When cubic Hf₆Co₁₆Si₇ [No. 225] is calculated with a learned potential, on slabs that it relaxed and DFT didn't, the weighted surface energy ⟨γ⟩ from the Wulff construction (slabs optimised with an ML potential, not with DFT) is 2.788 J/m2, the area fraction of the dominant facet family in the Wulff shape (MLIP-relaxed slabs, no DFT relaxation) is 39 %, the Wulff shape flatness (MLIP-relaxed slabs, no DFT relaxation) is 1, the elongation of the Wulff polyhedron based on surface slabs relaxed by a machine-learned force field instead of DFT is 1 and the equilibrium morphology sphericity (slabs optimised by ML potential, not by DFT) is 0.98.